rocksalt CaSe (Fm-3m) by PW91 => calculated VBM–CBM gap 2.10 eV; vs measured: band gap = 3.85 eV (NaCl type, single crystal, 2 K, indirect, X conduction band to Gamma valence band)
Rb₂AgPdBr₆ (I4/mmm) by HSEsol => calculated VBM–CBM gap 0.00 eV
K₂Na₂Mg₃H₁₀ (I4/mmm) by DD-r2SCANH => calculated VBM–CBM gap 5.79 eV
Pt2Ga3 (P-3m1) by PBE => calculated VBM–CBM gap 0.00 eV
BiSbO₃ (P4₁) by r2SCAN => calculated VBM–CBM gap 2.68 eV
CaCN2 (R-3m) by HSE06@PBE => calculated VBM–CBM gap 4.86 eV
Mg₄Mn₂TiO₈ (I4/mmm) by HSE06 => calculated VBM–CBM gap 3.18 eV
V₂ZnB₂ (P-6m2) by PBE => calculated VBM–CBM gap 0.00 eV
Hf₂SnSiO₈ (I-4m2) by PBE0 => calculated VBM–CBM gap 6.06 eV
SrCaSiO₄ (Pnma) by r2SCAN => calculated VBM–CBM gap 5.31 eV
LiMn₂ScSe₄ (P2₁/c) by r2SCAN+rVV10 => calculated VBM–CBM gap 1.05 eV
L12 AuCu₃ (Pm-3m), at p = 8 GPa by LDA => calculated VBM–CBM gap 0.00 eV; vs measured: AuCu3 (Pm-3m) at ambient pressure: band gap = 0 eV (a metal, no gap)
stannite Cu₂ZnSiTe₄ (I-42m) by HSE06 with spin-orbit coupling => calculated VBM–CBM gap 0.81 eV; vs measured: band gap = 1.47 eV (stannite, 300 K, direct)
ordered GaSb₀.₅P₀.₅ (P-4m2) by PBE0 => calculated VBM–CBM gap 1.53 eV
RuP₄H₄ (I222) by r2SCAN => calculated VBM–CBM gap 1.89 eV
LiBeP (P4/nmm) by rSCAN => calculated VBM–CBM gap 1.50 eV